Calculated properties

LDA run on Ru5CoAl6 (space group P4/mmm), neutral Ru vacancy (site 2 of 3), 24-atom cell finished: average DOS within approximately ±0.4 eV of the Fermi level = 0.695 states/eV per atom
HISS run on La6RhP2S3 (space group C2/m), neutral P vacancy, 36-atom cell finished: average DOS within approximately ±0.4 eV of the Fermi level = 0.438 states/eV per atom
HSE06 run on BaAg2Al2 (space group P4/nmm) finished: average DOS within approximately ±0.4 eV of the Fermi level = 0.520 states/eV per atom
r²SCAN run on Cr-Pt-Cu compound Cr2Pt9Cu (space group #123) finished: average DOS within approximately ±0.4 eV of the Fermi level = 1.034 states/eV per atom, spin polarization around the Fermi energy = 31.50 %, maximum site-projected spin moment = 3.078 μB
r2SCAN-L run on Au-Cu compound Au2Cu (space group #189), neutral interstitial N (N_i), calculated in a cell of 27 atoms finished: average DOS within approximately ±0.4 eV of the Fermi level = 0.304 states/eV per atom
r²SCAN run on zirconium cobalt phosphide (ZrCo6P4) (space group #187), biaxially strained by +2.4% in the (10-10) plane finished: average DOS within approximately ±0.4 eV of the Fermi level = 0.676 states/eV per atom, E_strained − E_unstrained = 16.26 meV/atom, average in-plane stress (tensile positive) = 9.363 GPa
optPBE-vdW run on Ta-Nb-Ni-Pd compound Ta2Nb2NiPd (space group #99) finished: average DOS within approximately ±0.4 eV of the Fermi level = 0.830 states/eV per atom, alloy formation enthalpy from the P4/nmm parent compounds TaNbPd and TaNbNi = 3.807 meV/atom
HSE12s run on barium silver zinc antimonide (Ba2AgZn3Sb4) (space group #115), Sn replacing Sb (Sn_Sb) (site 1 of 3), 12.5% Sn substitution (remark: doubtful) finished: average DOS within approximately ±0.4 eV of the Fermi level = 0.210 states/eV per atom
WC run on YSc2Hf3C5N (space group #1) finished: average DOS within approximately ±0.4 eV of the Fermi level = 0.384 states/eV per atom
LDA run on A15 Mo3Sn (space group Pm-3n) finished: average DOS within approximately ±0.4 eV of the Fermi level = 0.566 states/eV per atom
GGA-PBEsol run on Sr-Cu-Ga-Sn compound Sr2Cu4Ga3Sn (space group #115) finished: average DOS within approximately ±0.4 eV of the Fermi level = 0.450 states/eV per atom
GGA-PBEsol run on Hf5C3Sn2 (space group #2) finished: average DOS within approximately ±0.4 eV of the Fermi level = 0.270 states/eV per atom
r²SCAN run on barium thallium oxide (Ba3Tl2O6) (space group #139) finished: average DOS within approximately ±0.4 eV of the Fermi level = 0.064 states/eV per atom
GGA-PBEsol run on Pd2CoNiSb8 (space group P-1), +1.5% biaxial strain in the (001) plane, other dimensions held finished: average DOS within approximately ±0.4 eV of the Fermi level = 0.487 states/eV per atom, E_strained − E_unstrained = 7.143 meV/atom, average in-plane stress (tensile positive) = 3.374 GPa
vdW-DF-cx run on W2CrTe4Se2 (space group #156), non-spin-polarized finished: average DOS within approximately ±0.4 eV of the Fermi level = 0.292 states/eV per atom
GGA-PBEsol run on Zr-Fe-Ni-Pd compound ZrFeNi2Pd2 (space group #44) finished: average DOS within approximately ±0.4 eV of the Fermi level = 1.049 states/eV per atom, spin polarization around the Fermi energy = -56.89 %, maximum site-projected spin moment = 2.923 μB
OFR2 run on Hf3ZrC3N (space group #8), S replacing N (S_N) (next to 3 Hf and 3 Zr), sublattice concentration 1/6 finished: average DOS within approximately ±0.4 eV of the Fermi level = 0.175 states/eV per atom
GGA-PBEsol run on Ge5Si2C (space group #8), neutral interstitial Li (Li_i), calculated in a cell of 32 atoms (remark: doubtful: it relaxed to a cell whose proportions differ from the given one's by over 8%) finished: average DOS within approximately ±0.4 eV of the Fermi level = 0.124 states/eV per atom
r2SCAN+rVV10 run on Pt3TeS3Se2 (space group #156) finished: average DOS within approximately ±0.4 eV of the Fermi level = 0.186 states/eV per atom
r²SCAN run on cobalt aluminum gallium silicide (Co6AlGaSi4) (space group #191) finished: average DOS within approximately ±0.4 eV of the Fermi level = 0.589 states/eV per atom, maximum site-projected spin moment = 0.505 μB
HISS+SOC run on yttrium platinum silicide (YPtSi) (space group #62), Zr replacing Y (Zr_Y), sublattice concentration 1/8 finished: average DOS within approximately ±0.4 eV of the Fermi level = 0.285 states/eV per atom
optB88-vdW run on cobalt palladium nickel silicide (CoPd2NiSi4) (space group #6) finished: average DOS within approximately ±0.4 eV of the Fermi level = 0.290 states/eV per atom
WC run on Mg-Pd-Ni compound Mg2PdNi (space group #123), Al replacing Mg (Al_Mg), sublattice concentration 1/16 finished: average DOS within approximately ±0.4 eV of the Fermi level = 0.399 states/eV per atom
GGA-PBEsol run on Ta-V-Rh-Ni compound Ta2VRh3Ni6 (space group #12) finished: average DOS within approximately ±0.4 eV of the Fermi level = 0.649 states/eV per atom, spin polarization around the Fermi energy = 12.02 %, Hill shear modulus = 125.9 GPa, Young's modulus (Voigt–Reuss–Hill average) = 324.7 GPa, maximum zone-centre phonon frequency ω_max of the modelled cell = 266.3 cm⁻¹, maximum site-projected spin moment = 0.290 μB